We ran DFT-r2SCAN on La2Pd3CuAl4 in P-4m2 and found that its calculated band gap is 0.00 eV.
When PdNiCuSn in #47 ([001], [010] shear strain component = +2.4%) is calculated with DFT (LDA), the calculated band gap is 0.00 eV.
When Sc3RuGa3Ge2 in #189 is calculated with HSE12s+SOC, the calculated band gap is 0.00 eV.
We ran DFT-r2SCAN on Ba3Mg2Ga2 in #57 and found that its calculated band gap is 0.00 eV.
We ran LAK on Hf3In2 in #166 and found that its calculated band gap is 0.00 eV.
We ran DFT-HSE06 on Zn3MnO4 in #47 and found that its calculated band gap is 1.28 eV.
When ordered Ga0.2Al0.8N in #71 (+1.5% [010] uniaxial strain) is calculated with DFT-r2SCAN, the calculated band gap is 3.68 eV.
We ran DFT-r2SCAN on Co2NiPdAl4 in R-3m and found that its calculated band gap is 0.00 eV.